First-principles data

When Au dissolved in Ag at 650 K is calculated with r²SCAN, the ΔG$_{seg}$ at grain boundaries is -0.075 eV, the ΔE$_{seg}$ (deepest site) is -0.073 eV and the misfit volume ΔV is 0.170 Å³.

When Br dissolved in Al at 900 K is calculated with r²SCAN, the ΔG$_{seg}$ at grain boundaries is -1.58 eV, the ΔE$_{seg}$ (deepest site) is -1.93 eV and the misfit volume ΔV is 12.8 Å³.